r²SCAN0 run on Sr-hardystonite (ZnSr2Si2O7) finished: unit cell volume = 326.9 Å³, number of formula units Z = 2